Calculated properties

tetragonal CaV₂O₆ [P4/mmm, tetragonal] was studied in HSE06, where its V/N equals 11.1 Å³ per atom. amorphous (SiO₂)₀.₆₂₁(Bi₂O₃)₀.₂₄₂(HfO₂)₀.₁₃₇ was studied in r²SCAN+rVV10 (remark: a learned potential made the glass), where its harmonic vibrational heat capacity per unit mass at 100 K equals 0.156 J g⁻¹ K⁻¹, its harmonic vibrational heat capacity per unit mass at 150 K equals 0.219 J g⁻¹ K⁻¹, its harmonic vibrational heat capacity per unit mass at 200 K equals 0.269 J g⁻¹ K⁻¹, its harmonic vibrational heat capacity per unit mass at 250 K equals 0.308 J g⁻¹ K⁻¹, its harmonic vibrational heat capacity per unit mass at 300 K equals 0.339 J g⁻¹ K⁻¹ and its harmonic vibrational heat capacity per unit mass at 400 K equals 0.384 J g⁻¹ K⁻¹.